First-principles data

- stannite-type Cu2HgSiTe4, temperature: 600, bands: hse06, carriers: electrons, doping: 19: AMSET without the carriers' screening of phonons (r2SCAN's bands fitted to HSE06's, with spin-orbit coupling) relative contribution of polar optical phonons to electron scattering in the pure crystal at 600 K 85 %, intrinsic electron–polar-phonon scattering rate at 600 K 34.1 per ps, electron conductivity σ_n at 600 K (10¹⁹ electrons/cm³, AMSET) 295 S/cm, Seebeck coefficient calculated with AMSET at 600 K and an electron concentration of 10¹⁹ cm⁻³ -257 uV/K